Computed values

Within r2SCAN meta-GGA, tetragonal Cu3Pd (I4/mmm, tetragonal) is found to have a unit cell volume of 99.12 Å³ and a number of atoms in the cell of 8.
hexagonal TaGaC2 (P6_3mc, hexagonal) was studied in revPBE, where its cell volume (8 atoms) equals 112.5 Å³ and its volume per atom equals 14.06 Å³.